CuMn2F6 (C2/m) by r2SCAN+U -> density 4.35 g/cm³
inverse spinel Mn2FeO4 (Imma) by r2SCAN+U -> density 4.88 g/cm³, energy above competing phases 17 meV/atom
ThRh2Ge2 (I4/mmm) by DFT (r2SCAN) -> density 10.69 g/cm³, cohesive energy 5.84 eV/atom, states at Fermi level 0.642 per eV per atom
cubic GdB<sub>12</sub> (Fm-3m, No. 225) by DFT (PBE) -> density 4.50 g/cm³, energy above competing phases 3 meV/atom, cohesive energy 6.30 eV/atom, states at Fermi level 0.09 per eV per atom; vs observed: density = 4.475 g/cm³ (cubic, theoretical density)
monoclinic Au<sub>5</sub>Ag<sub>3</sub>S<sub>4</sub> (P2/m, No. 10) by DFT (PBEsol) -> density 9.50 g/cm³
Cr2SiO5 (C2/c) by r2SCAN+U -> density 4.77 g/cm³, energy above competing phases 128 meV/atom
PbVO3 (P4/nmm) by DFT (r2SCAN) -> density 6.61 g/cm³, energy above competing phases 159 meV/atom, cohesive energy 5.20 eV/atom, states at Fermi level 0.30 per eV per atom
NaAlSiSe4 (I222) by r2SCAN+rVV10 -> density 3.60 g/cm³, cohesive energy 3.86 eV/atom
cubic Pd<sub>3</sub>ScH (Pm-3m, No. 221) by r2SCAN+rVV10 -> density 9.43 g/cm³, energy above competing phases -21 meV/atom, cohesive energy 4.69 eV/atom, states at Fermi level 0.09 per eV per atom
cubic MoN (Pm-3m, No. 221) by DFT (PBE) -> density 7.90 g/cm³, cohesive energy 6.15 eV/atom, states at Fermi level 0.43 per eV per atom; vs observed: MoN (hexagonal): density = 9.18 g/cm³ (theoretical density)
LiPt2Be (Fm-3m) by DFT (r2SCAN) -> density 14.51 g/cm³, cohesive energy 4.91 eV/atom, states at Fermi level 0.22 per eV per atom
tetragonal Zn<sub>4</sub>Rh<sub>3</sub> (I4/mmm, No. 139) by DFT (r2SCAN) -> density 10.13 g/cm³, energy above competing phases 41 meV/atom, cohesive energy 3.58 eV/atom, states at Fermi level 0.43 per eV per atom